First-principles data

[Boltzmann transport at a constant relaxation time (r2SCAN's bands fitted to HSE06's, with spin-orbit coupling)] CdAlSbSe (R3m), temperature: 600, bands: hse06, doping: 19: thermoelectric power from the band structure alone for 10¹⁹ holes/cm³ at 600 K = 283 μV/K, hole inertial (conductivity) effective mass at 600 K for p = 10¹⁹ cm⁻³ = 0.38 m0, complexity factor at 600 K under 10¹⁹ cm⁻³ hole doping = 1.3, (S²σ)_max for hole doping (CRTA, τ = 10 fs, T = 600 K) = 10.0 μW/(cm K²), peak thermoelectric power factor (PF) for holes along the most favourable axis at 600 K with a constant relaxation time of 10 fs = 14.3 μW/(cm K²), thermoelectric power factor (PF) anisotropy ratio, best/worst axis, with hole doping optimised for the best axis (T = 600 K) = 9.7